Simulation summary

Crystal  Symmetry  Functional  Average QTAIM atomic volume of La [Å³]  Average QTAIM atomic volume of H [Å³]  Average QTAIM atomic volume of C [Å³]  Average QTAIM atomic volume of O [Å³]
C20H10La2O18  P-1  r2SCAN+rVV10  17.7  3.5  8.0  15.9